Simulation summary

ScSbSe3 in P2_1/m, #11 by r2SCAN meta-GGA => mean distance from the Sb site to its 6 nearest neighbours 2.949 Å